DFT results

formula	space group	functional	remark	result
Cu₅PtPd₂	Cmmm	r²SCAN	-	unit cell volume 207.4 Å³; number of atoms in the cell 16
Rh₂Si₃S₃	R3̄	r²SCAN	-	unit cell volume (hexagonal axes) 1622 Å³; number of atoms in the cell 96
BaLaPSe	R3m	r²SCAN	-	unit cell volume (hexagonal axes) 385.3 Å³; number of formula units Z 3
Bi₂Se₂S	R3̄m	HSE06+D3	-	unit cell volume (hexagonal axes, 15 atoms) 394.6 Å³
Mg₂GeSiO₆	Cc	rigid-ion Morse (force field)	doubtful: this method may have relaxed the cell to another structure than the given one	unit cell volume 465.7 Å³; number of formula units Z 4
Al₁₀WNb	P312	vdW-DF-cx	-	unit cell volume 188.4 Å³; number of formula units Z 1; volume per atom 15.70 Å³
AlAu₃	P6̄m2	r²SCAN-L	-	unit cell volume 70.29 Å³; number of formula units Z 1
NiCoFeP	I4̄	r²SCAN	-	unit cell volume (Z = 8) 349.1 Å³; volume per atom 10.91 Å³